With DFT-r2SCAN, we obtain for Sr3Rh2O5Cl2 (space group I4/mmm) an enthalpy of formation of -2.04 eV per atom.